Computed values

Y2PoTe (P4/mmm) by DFT (PBEsol) → unit cell volume (Z = 1) 117.3 Å³